First-principles data

With r2SCAN, we obtain for orthorhombic NiLaLi(010) [Pnma] (treated as non-magnetic) an electron work function of 2.7 eV.
Calculations on Im-3m Nb(100) on Fm-3m MgO(100) with r²SCAN+rVV10 yield a shortest interatomic distance across the interface of 2.44 Å and an interface dipole of 1.96 eV.
Calculations on a Nb-on-Hf substitution adjacent to a S-on-O substitution in monoclinic hafnium(IV) oxide with r2SCAN (remark: some electrons of Nb_Hf–S_O(-2) may be the host's own; a level of Nb_Hf–S_O may be missing) yield a pairing energy for Nb_Hf⁻ + S_O⁻ -> (Nb_Hf-S_O)²⁻ (isolated defects minus complex) of 0.62 eV.
With HSE06+SOC, we obtain for mobile electrons in orthorhombic PtZrGe [Pnma] a (PF/τ)_max (300 K) of 2.9 ×10¹⁰ W/(m K² s), a (PF/τ)_max (600 K) of 9.2 ×10¹⁰ W/(m K² s) and a (PF/τ)_max (900 K) of 18 ×10¹⁰ W/(m K² s).
With r2SCAN, we obtain for CaLa3Co [Pm-3m] a reflectance (λ = 450 nm) of 54 %, a reflectance (λ = 550 nm) of 58 %, a reflectance (λ = 633 nm) of 50 % and a reflectance (λ = 650 nm) of 50 %.
With PBEsol, we obtain for monoclinic Cu2Ir3CoBa2 [Pm] an enthalpy of mixing ΔH_mix from the R3m end members BaIr2Cu and BaCo2Cu of -22.99 meV atom⁻¹, a ν_VRH of 0.318, an aggregate compressional wave velocity VP of 3.711 km s⁻¹, a transverse elastic wave velocity in the polycrystal of 1.919 km s⁻¹ and a θD from the mean sound velocity of 229.7 K.
With r²SCAN+rVV10, we obtain for R-3m Y2C(0001) on Cmcm YGe3(001) an interfacial work of separation of 2.31 J m-2, a shortest interatomic distance across the interface of 2.78 Å and a Φ(film) − Φ(substrate) of 0.03 eV.
With r²SCAN+rVV10, we obtain for monoclinic PuMnTlS3 [P21/m] a formation energy relative to the convex hull of 41 meV atom⁻¹, an E_coh of 4.46 eV per atom, a density of 6.29 g/cc and a formation energy per atom including spin-orbit coupling of -1.301 eV per atom.
Calculations on orthorhombic PdLaSb3 [Pbcm] with PBEsol+DMFT at 600 K with a fixed double counting yield a smaller of the magnetic-ion shares of the valence and conduction band edge states in DMFT, taken as 0 when no gap exists or a wide band sets it of 0.00 %.
With r²SCAN+U, we obtain for monoclinic V3MgO4F4 [Pm] a formation energy relative to the convex hull of 87 meV atom⁻¹ and a density of 3.77 g/cc.
Calculations on triclinic ScYTe2Se2 [P-1] (temperature: 600, bands: hse06, carriers: electrons, doping: 19) with derived from AMSET without the carriers' screening of phonons (r²SCAN's bands fitted to HSE06's, with spin-orbit coupling), and from the phonons' Boltzmann equation (r²SCAN) yield a figure of merit zT at 600 K and optimal electron doping, with κl scaled from its 300 K value of 1.84.
With r²SCAN with HSE06 band edges, we obtain for a K-on-Ba substitution in trigonal Zn2SrBaO2Se2 [P3m1] (remark: further charges may be stable) an E_ZPL (electron capture, initial charge 0) of 2.68 eV, a reorganisation energy λ for electron capture by a centre of charge 0 of 0.64 eV, a ⟨ħω⟩ (e⁻ capture, initial q = 0) of 31 meV, a lower bound on the HR factor for electron capture at charge 0 of 20.7, a classical nonradiative multiphonon (NMP) barrier for electron capture in charge state 0 of 1.60 eV and a luminescence peak if a centre of charge 0 captures an electron radiatively of 2.03 eV.
Calculations on triclinic CuNb2O6 (copper(II) niobate) [P-1] with r2SCAN yield a modulus of elasticity in shear of 52.8 GPa, a Young's modulus of elasticity of 136 GPa, a ν of 0.29, a density of 5.13 g/cc, a bulk modulus B of 95.4 GPa and a universal anisotropy factor AU of 1.3. Experiment gives CuNb2O6 (phase not stated) a density of 5.6 g/cm³.
With r2SCAN, we obtain for tetragonal AuRh2Y [P4/mmm] an unscreened Drude plasma frequency ħω_p of 4.99 eV, a minimum unscreened plasma energy over polarizations of 4.82 eV, a ħω of the lowest plasmon of 11.70 eV, a percentage of solar radiation absorbed by an opaque slab of 43 %, a visible transmittance T_vis at a film thickness of 10 nm of 25 % and a spectral width of the hyperbolic regime of 0.00 eV.
Calculations on amorphous HfO2-Lu2O3-Ta2O5-La2O3 (molar ratio 80.2:10.8:5.4:3.6) with r²SCAN+rVV10 (remark: a learned potential made the glass) yield an optical dielectric constant of 4.30 and a static relative permittivity of 20.8.
With r2SCAN, we obtain for tetragonal Ga2Ir2Ca [I4/mmm] a L* value of 75, an a* of 5, a colour coordinate b* of 0.00 and a chroma (C*ab) of 5.
Calculations on orthorhombic WMg2CaN4 [Pmn21] with r2SCAN yield a B0 of 116 GPa.
With HISS+SOC, we obtain for tetragonal ZnCu2Mg [P4/mmm] a DOS within ~0.2 eV of EF of 0.208 states/eV per atom.
With r²SCAN+rVV10, we obtain for Pmn21 Ag3AsS4(010) on R-3m Sb2Te3(0001) an interfacial work of separation of 0.30 J m-2, a shortest interatomic distance across the interface of 3.38 Å and an interface dipole of 0.35 eV.
Calculations on SrAg4 [I4/mmm] (-1.6% biaxial strain in the (100) plane) with PET-MAD-S 1.6 (machine-learned potential) yield an elastic strain energy of 1.474 meV atom⁻¹ and a mean in-plane stress σ∥ (positive = tensile) of -0.635 GPa.
With r2SCAN, we obtain for tetragonal Co2Zr2Y [I4/mmm] an imaginary part of the dielectric constant due to interband transitions at 3 eV of 17 and an imaginary part of the dielectric constant due to interband transitions at 5 eV of 8.5.
With r2SCAN, we obtain for trigonal ZnCO3 (zinc(II) carbonate) [P3121] a ΔEf of -1.5 eV per atom. Experiment gives ZnCO3 (R-3c) a formation enthalpy of -812.78 kJ/mol (298.15 K).
Calculations on NiSi2 [Fm-3m] (-1.5% biaxial strain in the (001) plane) with WC yield a frequency of the lowest Γ-point optical mode (negative values denote imaginary frequencies) of 314.8 cm^-1.
With r²SCAN+rVV10, we obtain for tetragonal Ga2MgTe4 [I-4] a B/G of 1.85, a longitudinal sound velocity vL of 3.31 km s⁻¹, a shear sound velocity of 1.86 km s⁻¹, an average speed of sound of 2.07 km s⁻¹, a Debye temperature of 194 K and a minimum lattice thermal conductivity of 0.39 W/(m K).
With r2SCAN, we obtain for cubic Rh3Y2La2 [I213] a magnetic moment of 0.0 Bohr magnetons per atom.
Calculations on tetragonal PdHgCs2Cl6 [I4/mmm] with r²SCAN and r²SCAN+rVV10 yield a clamped-ion dielectric permittivity ε(∞) of 4.84, an ionic contribution to the dielectric constant of 3.65, an index of refraction (n) of 2.20, a birefringence δ of 0.275, a below-bandgap Fresnel reflectance of 0.141 and an αel of 38.7 Å³ per formula unit.
With r2SCAN, we obtain for trigonal SnGaPd4Ba2 [P-3m1] a ΔEf of -0.7 eV per atom.
Calculations on orthorhombic SrRuO3(100) on a cubic BP(110) substrate with r²SCAN+rVV10 (remark: this method failed a lab check: work of separation) yield an interfacial work of separation of 2.61 J m-2.
Calculations on tetragonal Fe2CaSrAs2F2 [P4mm] with r2SCAN yield a maximum integrated spin magnetization within an atomic sphere of 2.90 μB and an E(best non-AM order) − E(best AM order) of -230 meV per magnetic atom.
Calculations on orthorhombic PdCeH4 [Cmcm] with r2SCAN yield a ΔEf of -0.5 eV per atom.
With r2SCAN, we obtain for rhombohedral AlCdSbSe [R3m] a density of 4.87 g/cc, an energy relative to competing phases of -27 meV atom⁻¹ and an E_coh of 2.98 eV per atom.
With r2SCAN, we obtain for rhombohedral Al4Na11KF24(10-11) [R3] a specific surface energy of 0.6 J m-2.